DFT results

r2SCAN meta-GGA predicts that YMn₈Fe₄ (Cm) has a volume of the unit cell (26 atoms) of 371.5 Å³. PBE+U gives Lu₄GdNi₁₉B₆ (P6/mmm) a volume of the unit cell (Z = 1) of 357.3 Å³. DFT (PBEsol) gives Ti2HfCN2 (Imm2) a volume of the unit cell of 123.5 Å³, a number of atoms in the cell of 12 and a volume per atom of 10.29 Å³. DFT (PBE) gives HfSn₃O₈ (Pm) a volume of the unit cell (Z = 1) of 225.3 Å³. r2SCAN+rVV10 predicts that MnGa2Se4 (I-4) has a volume of the unit cell (14 atoms) of 344.8 Å³ and a volume per atom of 24.63 Å³. r2SCAN+rVV10 gives Na2LiNpI6 (R3) a volume of the unit cell (hexagonal axes) of 1112 Å³ and a number of formula units Z of 3. r2SCANh gives KB₆ (Pm3̄m) a volume of the unit cell (Z = 1) of 74.41 Å³. r2SCAN+rVV10 gives C₂₄H₄₂As₂Cl₂Pd (P1̄) a volume of the unit cell of 653.9 Å³ and a number of atoms in the cell of 71. r2SCAN+rVV10 gives Cs₃SmSb₂ (P4̄3m) a volume of the unit cell (24 atoms) of 1320 Å³. DFT (PBEsol) gives YN (P63/mmc) a volume of the unit cell (Z = 2) of 67.02 Å³ and a volume per atom of 16.76 Å³. DFT (PBEsol) gives In₃NPAs (Imm2) a volume of the unit cell of 269.4 Å³, a number of atoms in the cell of 12 and a volume per atom of 22.45 Å³. MACE-MPA-0 (machine-learned potential) gives NaCl-type InSe a volume of the unit cell of 211.8 Å³ and a number of atoms in the cell of 8. r2SCAN meta-GGA gives AuZn₂InSb₈ (P2₁) a volume of the unit cell of 787.2 Å³ and a number of atoms in the cell of 24. r2SCAN+U gives FeV₂O₄ (I4₁/amd) a volume of the unit cell (Z = 4) of 303.8 Å³ and a volume per atom of 10.85 Å³. r2SCAN+rVV10 gives Na₂OsF₇ (Fd3̄m) a volume of the unit cell (Z = 8) of 1019 Å³. r2SCAN meta-GGA gives NaCaN (Pnma) a volume of the unit cell (Z = 4) of 198.1 Å³.